Ba4SiGe3O12 (P1); rigid-ion Morse (force field); volume of the unit cell: 346.8 Å³; number of formula units Z: 1
GeSiCSn (Cm); AM05; unit cell volume: 288.4 Å³; number of formula units Z: 4